Calculated properties

La4CeP5 (space group I4/m)
functional: r2SCAN+rVV10
total magnetic moment per atom: 0.00 μB/atom